With AM05, we obtain for In4Sn4SbAs3 (space group P-43m) a unit cell volume (12 atoms) of 345.5 Å³.
Calculations on tetragonal LiBaMgGaSiN4 (space group I-4) with r2SCAN+rVV10 yield a conventional cell volume (Z = 8) of 878.4 Å³.
With PET-OMat-S (machine-learned potential), we obtain for monoclinic nickel metavanadate (space group C2/m) (remark: doubtful: it relaxed to a cell whose proportions differ from the given one's by over 8%) a unit-cell volume (Z = 2) of 243.1 Å³ and a volume per atom of 13.50 Å³.
Calculations on tetragonal Rh2Pt6Sn (space group P42/mnm) with DFT (r2SCAN) yield a cell volume of 276.1 Å³, a number of atoms in the cell of 18 and a volume per atom of 15.34 Å³.
With DFT (PBEsol), we obtain for orthorhombic ZrNbHf2Si4 (space group Pmmm) a unit-cell volume of 133.7 Å³ and a number of atoms in the cell of 8.
Calculations on TiMo3N2 (space group Imm2) with DFT (PBE) yield a cell volume V of 144.4 Å³, a number of atoms in the cell of 12 and a volume per atom of 12.03 Å³.
With DFT (r2SCAN), we obtain for orthorhombic EuIr2Ga8 (space group Pbam) a unit cell volume (44 atoms) of 764.7 Å³ and a volume per atom of 17.38 Å³.
Calculations on monoclinic CoNi3SiGe3 (space group Pm) with DFT (PBEsol) yield a unit-cell volume (Z = 1) of 101.3 Å³.